DFT results

Sr4LaMn5O13 (P2/m) by r2SCAN+U => energy above hull (E_hull) 14 meV atom⁻¹, mass per unit volume 5.62 g/cm3
C28H26N4NiO10 (P-1) by r2SCAN+rVV10 => energy above hull (E_hull) 183 meV atom⁻¹, cohesive energy 5.11 eV atom⁻¹, mass per unit volume 1.59 g/cm3
NaMnScF6 (P4_2nm) by r2SCAN+U => energy above hull (E_hull) 4 meV atom⁻¹, mass per unit volume 3.26 g/cm3
Cs2CaPuI6 (Fm-3m) by r2SCAN+U => energy above hull (E_hull) 24 meV atom⁻¹, mass per unit volume 4.41 g/cm3
C10H12AgF3N2O2 (P-1) by r2SCAN+rVV10 => energy above hull (E_hull) 264 meV atom⁻¹, cohesive energy 4.65 eV atom⁻¹, mass per unit volume 2.13 g/cm3
SrLaAgS3 (Pnma) by r2SCAN => energy above hull (E_hull) 34 meV atom⁻¹, cohesive energy 4.80 eV atom⁻¹, mass per unit volume 4.96 g/cm3
In2Te3 (P21/c) by r2SCAN+rVV10 => energy above hull (E_hull) 24 meV atom⁻¹, cohesive energy 2.96 eV atom⁻¹, mass per unit volume 5.56 g/cm3, DFT+SOC formation energy -0.392 eV atom⁻¹ [measured: In2Te3 (F-43m): cohesive energy = 2.72 eV per atom (heats of formation), density = 5.8 g/cm³, formation enthalpy = -47 kcal/mol (298 K)]
CaBiO2I (Cmcm) by r2SCAN => energy above hull (E_hull) 0.0 meV atom⁻¹, cohesive energy 4.26 eV atom⁻¹, mass per unit volume 6.23 g/cm3, DFT+SOC formation energy -1.908 eV atom⁻¹
PuOCl (plutonium oxychloride) (P4/nmm) by r2SCAN => energy above hull (E_hull) 0.0 meV atom⁻¹, cohesive energy 5.59 eV atom⁻¹, mass per unit volume 8.90 g/cm3 [measured: density = 8.81 g/cm³ (tetragonal, PbFCl type)]
BaPtO2 (Cmcm) by r2SCAN => energy above hull (E_hull) 75 meV atom⁻¹, cohesive energy 5.11 eV atom⁻¹, mass per unit volume 8.28 g/cm3, DFT+SOC formation energy -1.753 eV atom⁻¹
Ra2CoNbO6 (I4/mmm) by r2SCAN+U (remark: One compound that might be among its lowest competing phases, Ra8Co7O21 (structure by analogy, space group Fdd2, with 72 atoms in its primitive cell), went uncalculated, so the energy above the hull may be too low) => energy above hull (E_hull) 42 meV atom⁻¹
RbV2O6H (C2/c) by r2SCAN => energy above hull (E_hull) 81 meV atom⁻¹, cohesive energy 5.18 eV atom⁻¹, mass per unit volume 2.62 g/cm3